First-principles data

We ran r2SCAN on tetragonal radium molybdenum oxide (RaMoO₃) (space group P4/mmm) and found that its Néel temperature is 565 K, its T_ord (mean field) is 734 K, its magnon bandwidth is 283 meV, its maximum spin wave speed c_max is 94 km/s and its lowest magnon velocity is 57 km/s.
We ran r2SCAN+U shifted to the HSE06 gap on orthorhombic AsCrO₄ (space group Cmcm) and found that its long-wavelength refractive index is 1.94, its electronic dielectric constant is 3.76, its index of refraction at 589 nm is 1.98, its birefringence Δn at long wavelengths is 0.075, its birefringence Δn at 589 nm is 0.079 and its Abbe number V_d is 37.